Simulation summary

formula & space group & theory & result \\
\hline
intermetallic Ni$_{2}$IrPd & Pmmm & r2SCAN & energy above the convex hull 72 meV atom⁻¹; E$_{coh}$ 5.08 eV/atom; N(E$_{F}$) 0.91 per eV per atom; bare Sommerfeld coefficient 8.56 mJ/(mol K²); crystal density 13.63 g/cm³; formation energy with SOC 0.043 eV/atom \\
intermetallic Zr$_{2}$CrAl$_{3}$ & P6$_{3}$/mmc & r2SCAN & energy above the convex hull 9 meV atom⁻¹; E$_{coh}$ 4.75 eV/atom; N(E$_{F}$) 0.52 per eV per atom; bare Sommerfeld coefficient 7.38 mJ/(mol K²); crystal density 4.93 g/cm³ \\
intermetallic LaNi$_{3}$Sn$_{2}$ & P$\bar{6}$2m & r2SCAN & energy above the convex hull 34 meV atom⁻¹; E$_{coh}$ 4.52 eV/atom; N(E$_{F}$) 0.59 per eV per atom; bare Sommerfeld coefficient 8.34 mJ/(mol K²); crystal density 8.33 g/cm³; formation energy with SOC -0.449 eV/atom \\
Sr3YIr8 & R3m & r2SCAN & energy above the convex hull 41 meV atom⁻¹; E$_{coh}$ 6.00 eV/atom; N(E$_{F}$) 0.72 per eV per atom; bare Sommerfeld coefficient 20.3 mJ/(mol K²); crystal density 13.97 g/cm³; formation energy with SOC -0.465 eV/atom \\
intermetallic Y$_{3}$ZnIn$_{2}$ & P$\bar{3}$m1 & r2SCAN & energy above the convex hull 39 meV atom⁻¹; E$_{coh}$ 3.64 eV/atom; N(E$_{F}$) 0.60 per eV per atom; bare Sommerfeld coefficient 8.52 mJ/(mol K²); crystal density 6.15 g/cm³ \\
intermetallic LaYMg$_{17}$ & R3m & r2SCAN & energy above the convex hull 9 meV atom⁻¹; E$_{coh}$ 2.01 eV/atom; N(E$_{F}$) 0.40 per eV per atom; bare Sommerfeld coefficient 17.9 mJ/(mol K²); crystal density 2.30 g/cm³ \\
Ce2Fe17N3 & R-3m & r2SCAN & energy above the convex hull 105 meV atom⁻¹; E$_{coh}$ 4.87 eV/atom; N(E$_{F}$) 0.48 per eV per atom; bare Sommerfeld coefficient 24.9 mJ/(mol K²); crystal density 7.56 g/cm³ \\
Ir$_{7}$Zn$_{5}$B$_{3}$ (iridium zinc boride) & Pmma & r2SCAN & energy above the convex hull 0.0 meV atom⁻¹; E$_{coh}$ 5.37 eV/atom; N(E$_{F}$) 0.26 per eV per atom; bare Sommerfeld coefficient 9.3 mJ/(mol K²); crystal density 15.17 g/cm³; formation energy with SOC -0.297 eV/atom \\
intermetallic LaZr$_{8}$ & I4/mmm & r2SCAN & energy above the convex hull 124 meV atom⁻¹; E$_{coh}$ 5.37 eV/atom; N(E$_{F}$) 1.42 per eV per atom; bare Sommerfeld coefficient 30.24 mJ/(mol K²); crystal density 6.59 g/cm³ \\
intermetallic HfPt$_{2}$Al$_{3}$ & Pmc2$_{1}$ & r2SCAN & energy above the convex hull 101 meV atom⁻¹; E$_{coh}$ 5.70 eV/atom; N(E$_{F}$) 0.39 per eV per atom; bare Sommerfeld coefficient 5.52 mJ/(mol K²); crystal density 10.78 g/cm³; formation energy with SOC -0.953 eV/atom \\
K3SrCe2S6 & C2/m & r2SCAN+rVV10 & energy above the convex hull 0.0 meV atom⁻¹; E$_{coh}$ 4.73 eV/atom; N(E$_{F}$) 0.90 per eV per atom; bare Sommerfeld coefficient 25.3 mJ/(mol K²); crystal density 3.38 g/cm³ \\
Bi$_{2}$Ta$_{3}$S$_{6}$ (bismuth tantalum sulfide) & P6$_{3}$/mcm & r2SCAN & energy above the convex hull 0.0 meV atom⁻¹; E$_{coh}$ 5.22 eV/atom; N(E$_{F}$) 0.30 per eV per atom; bare Sommerfeld coefficient 7.8 mJ/(mol K²); crystal density 7.68 g/cm³; formation energy with SOC -1.026 eV/atom \\
HfRhIrIn & I-4m2 & r2SCAN & energy above the convex hull 0.0 meV atom⁻¹; E$_{coh}$ 6.16 eV/atom; N(E$_{F}$) 0.23 per eV per atom; bare Sommerfeld coefficient 2.16 mJ/(mol K²); crystal density 14.58 g/cm³; formation energy with SOC -0.823 eV/atom \\
HfFeAs & Pnma & r2SCAN & energy above the convex hull 103 meV atom⁻¹; E$_{coh}$ 5.30 eV/atom; N(E$_{F}$) 0.39 per eV per atom; bare Sommerfeld coefficient 2.76 mJ/(mol K²); crystal density 11.04 g/cm³; formation energy with SOC -0.664 eV/atom \\
Cs3Pa4O12 & Im-3m & r2SCAN & energy above the convex hull 91 meV atom⁻¹; E$_{coh}$ 6.47 eV/atom; N(E$_{F}$) 0.30 per eV per atom; bare Sommerfeld coefficient 13.3 mJ/(mol K²); crystal density 7.45 g/cm³; formation energy with SOC -3.267 eV/atom \\
Mg6RhZn & I4/mmm & r2SCAN & energy above the convex hull 56 meV atom⁻¹; E$_{coh}$ 2.33 eV/atom; N(E$_{F}$) 0.30 per eV per atom; bare Sommerfeld coefficient 5.60 mJ/(mol K²); crystal density 3.47 g/cm³ \\